{"compound": "rhombohedral Ga (gallium)", "space_group": "R-3m, #166", "method": "DFT (r2SCAN)", "volume of the conventional unit cell (hexagonal axes, 36 atoms) [Å³]": 779.2, "volume per atom [Å³]": 21.65}
{"compound": "tetragonal Ti2Fe2In", "space_group": "P4/mbm, #127", "method": "MACE-MPA-0 (machine-learned potential)", "volume of the conventional unit cell [Å³]": 148.7, "number of formula units Z": 2}